When Mg2NiCd [Fm-3m] is calculated with LDA, the N(E) within ~0.2 eV of EF is 0.373 states/eV per atom, the mean Fermi velocity ⟨vF⟩ is 8.853 10⁵ m/s, the modulus of rigidity (Hill average) is 32.28 GPa, the isotropic Young's modulus in the Voigt–Reuss–Hill (VRH) scheme is 86.10 GPa, the elastic stiffness coefficient c11 is 100.4 GPa and the elastic stiffness coefficient c12 is 79.00 GPa.